DFT results

r2SCAN+U gives ZnCoGeO4 in P4122 (at 600 K) a median phonon MFP for thermal transport of 71 nm, a median heat-carrier speed of 3.6 km/s and a median lifetime of heat-carrying phonons of 13 ps.
r2SCAN meta-GGA gives Sc₄SiSe₂S in P2/m an interband ε_2 at 3 eV of 6.5 and an interband ε_2 at 5 eV of 7.9.
LAK predicts that tetragonal dimanganese antimonide has a ΔH_f of -0.11 eV atom⁻¹. As measured, it has a formation enthalpy of -7.8 kcal/mol (298 K).
r2SCAN meta-GGA gives Ag4SnP10 in R3m (remark: metallic, and in good metals electrons carry most of the heat) a Pugh's ratio B/G of 1.80, a longitudinal sound velocity of 4.98 km/s, a S-wave velocity V_S of 2.81 km/s, a Debye sound velocity v_D of 3.13 km/s, a Debye temperature of 342 K and a minimum lattice thermal conductivity κ_min of 0.80 W/m·K.
WC gives RbBiV₂O₆ in I4̄2m a D(E) averaged from about 0.2 eV below to about 0.2 eV above E_F of 0.425 states/eV per atom, a spin polarization ratio near the Fermi energy of 5.72 % and a largest local magnetic moment (spin contribution) of 0.287 Bohr magnetons.
r2SCAN+rVV10 predicts that Sr₄Nb₃O₁₀ in I4/mmm has a ΔR between polarizations at 633 nm of 28 points.
r2SCAN+rVV10 gives tetragonal Hf₃Si₂(111)/cubic La₂O₃(110) a minimum interfacial distance of 1.98 Å and an interfacial dipole of 2.64 eV.
r2SCAN with HSE06 band edges predicts that Li on Sr's site in SrCaO2 in I41/amd (remark: further charges may be stable) has an unpaired-spin count for q = 0 of 1 and an unpaired-spin count for q = -1 of 0.00.
r2SCAN meta-GGA predicts that BaAu₂Sn₂ in P4/nmm (remark: has imaginary modes) has a largest imaginary phonon frequency of -16 cm-1 and a high-frequency edge of the phonon DOS of 151 cm-1.
r2SCAN meta-GGA gives Ag₄(SO₄)Te in P2₁3 an ω_LO,max of 1139 cm-1.
MACE-MPA-0 (machine-learned potential) predicts that Mg₃Y₃PdCuGa in P6̄ has a ΔH_f of -0.48 eV atom⁻¹.
r2SCAN+rVV10 gives a disordered solid solution of GeSe₀.₅S₀.₅ in Pnma a V/N of 22.5 A^3/atom.
r2SCAN meta-GGA predicts that Hf₂ON₂ in Cc has an energy spacing of the two uppermost valence bands of 0.32 eV.
r2SCAN+rVV10 predicts that the (10-1) surface of Al2Te5 in C2/m (ending in half a plane of Te over Te and Te, from the bulk band edges) has a surface ionization potential (IP) of 4.91 eV.
r2SCAN with spin–orbit coupling gives Ag6CrSiO8 in I41/amd (remark: The undoped crystal's own electrons and holes change the coefficient by 10 μV/K or more up to 10²⁰ per cm³ at 300 K, up to 10²⁰ at 600 K and up to 10²¹ at 900 K, and the second set's often at heavier doping and lower temperature too. Those values, of which some even have their sign reversed, hang on the gap, and on giving electrons and holes the same relaxation time. r2SCAN can close a real gap. HSE06 gives these bands a gap of 0.68 eV) an electrical conductivity per relaxation time σ/τ of the undoped material at room temperature of 3.4 ×10¹⁸ per Ω m s, an electrical conductivity per relaxation time σ/τ of the undoped material at 600 K of 6.0 ×10¹⁸ per Ω m s and an electrical conductivity per relaxation time σ/τ of the undoped material at 900 K of 8.7 ×10¹⁸ per Ω m s.
r2SCAN with HSE06 band edges gives germanium on the phosphorus site (Ge_P) in tetragonal cadmium diphosphide (site 8b at 0.19 0.71 0.43, in the growth that favours it most) a formation energy at the VBM for charge state +1 of 0.73 eV, a formation energy at the VBM for charge state 0 of 1.04 eV and a formation energy at the VBM for charge state -1 of 1.83 eV.
r2SCAN meta-GGA gives the interface between a-Ca₀.₅La₀.₅O₀.₇₆N₀.₃₃ and 4H-SiC (remark: a learned potential made the glass) a gate dielectric density of 4.43 g/cm3 and an insulator ε_∞ of 4.54.
HSE06 hybrid DFT gives FeAmTeO₆ in P3̄1c a computed min. direct gap of 2.78 eV.
r2SCAN+rVV10 gives Cu₂Mo(NH₃)₄(CN)₈ in Fdd2 a minimum N–H interatomic distance of 1.02 Å, a minimum C–N interatomic distance of 1.16 Å, a minimum Cu–N interatomic distance of 1.95 Å and a minimum Mo–C interatomic distance of 2.12 Å.
DFT (PBEsol) gives Li₃ClI₂ in Imm2 (+0.75% biaxial strain in the (001) plane) a softest optical mode frequency at q = 0 (negative if unstable) of 42.90 cm-1, an average high-frequency dielectric constant of 3.135 and an isotropically averaged refractive index n(λ → ∞) of 1.771.
r2SCAN meta-GGA gives Mg₇In₅ in C2/m a mass per unit volume of 4.48 g/cm3, a decomposition energy (negative if stable) of 46 meV/atom, a cohesive energy per atom of 2.08 eV atom⁻¹ and a N(E_F) of 0.38 per eV per atom.
r2SCAN meta-GGA predicts that Sr₂La₂O₅ in Cmce has an E_hull of 60 meV/atom, a cohesive energy per atom of 6.16 eV atom⁻¹ and a mass per unit volume of 6.17 g/cm3.
r2SCAN meta-GGA gives ordered Hf₂.₅Zr₀.₅N₂ in C2/m a PDOS(E_F) of hafnium 5d orbitals per eV per atom of Hf of 0.63, a PDOS(E_F) of zirconium 4d orbitals per eV per atom of Zr of 0.35 and a PDOS(E_F) of nitrogen 2p orbitals per eV per atom of N of 0.10.
r2SCAN+rVV10 gives ordered PrOI₀.₅Br₀.₅ in P4mm an electron DOS effective mass of 1.9 m₀, an effective conduction band density of states (300 K) of 6.6e+19 cm^-3, a CB1–CB2 separation of 0.11 eV, a hole effective mass m_h* of 1.2 m₀, a density-of-states mass m_d* for holes of 3.5 m₀ and an effective valence band density of states (300 K) of 1.7e+20 cm^-3.
r2SCAN meta-GGA predicts that Ca₄IrGa₁₂ in Im3̄m has a free-carrier plasma frequency of 4.27 eV, a v_F,rms of 5.33 ×10⁵ m/s and an electrical resistivity times electron MFP of 15.9 ×10⁻¹⁶ Ω m².
r2SCAN meta-GGA predicts that Sr₂AgZn₆Al in C2/m has a density of electronic states at ε_F of 0.45 per eV per atom.
HSE06 hybrid DFT predicts that ordered In₀.₃₇₅Ga₀.₆₂₅P₀.₂₅As₀.₇₅ in R3m (+1.2% shear strain between [1-100] and [0001]) has a computed E_gap of 0.65 eV.
r2SCAN+rVV10 predicts that C₁₂H₁₂N₂O₂S₂ in P2₁/c has a magnitude of C_Q(N) of 1.81 MHz, a highest NQR transition frequency for N of 1.63 MHz, a S-site V_zz of -22.6 ×10²¹ V/m², an asymmetry parameter of the electric field gradient at S of 0.77, a magnitude of C_Q(S) of 37.9 MHz and a highest NQR transition frequency for S of 20.8 MHz.
r2SCAN+rVV10 predicts that P63/mmc Hf(0001) on Fm-3m Na2Te(111) has a minimum interfacial distance of 3.00 Å and an interfacial dipole of 2.87 eV.
r2SCAN meta-GGA predicts that Ti₂FeAs in P2₁/m has a magnetic moment per atom of 0.00 Bohr magnetons per atom.
HSE06 hybrid DFT predicts that RbCr(PO₄)₂ in P3̄ has a computed bandgap E_g for a single spin orientation of 3.92 eV.
r2SCAN+rVV10 gives CsCdAsS₃ in P2₁/c a C11 of 30.8 GPa, a C12 of 4.7 GPa, a C13 of 15.4 GPa, a C22 of 43.1 GPa, a C23 of 12.5 GPa and a C33 of 36.3 GPa.